Simulation summary

hexagonal Zr<sub>3</sub>SiC<sub>2</sub> (P6<sub>3</sub>/mmc, no. 194) by r2SCAN → net moment per formula unit 0.00 μB
CaGaGe (P63/mmc) by r2SCAN → net moment per formula unit 0.00 μB
monoclinic Li<sub>2</sub>ScMnSe<sub>4</sub> (P2/m, no. 10) by PBEsol → net moment per formula unit 4.0 μB
orthorhombic MoBe (Cmcm, no. 63) by r2SCAN → net moment per formula unit 0.00 μB
monoclinic FePt<sub>2</sub>Pd<sub>2</sub>Ni<sub>3</sub> (P2/m, no. 10) by optB86b-vdW (remark: another spin order may be lower) → net moment per formula unit 6.30 μB
Tl2RuCl2Br4 (C2/m, #12) by N12 (remark: another spin order may be lower) → net moment per formula unit 2.00 μB
monoclinic Gd<sub>4</sub>VO<sub>4</sub>Se<sub>4</sub> (C2/m, no. 12) by r2SCAN → net moment per formula unit 1.00 μB
Heusler FeCo<sub>2</sub>Ga by rev-vdW-DF2 → net moment per formula unit 4.97 μB